Computed values

- A15 niobium-tin: Meep, on r2SCAN extinction ratio of the wire-grid polarizer at 193 nm 22.1 dB, wire-grid pass-axis transmission (193 nm) 32 %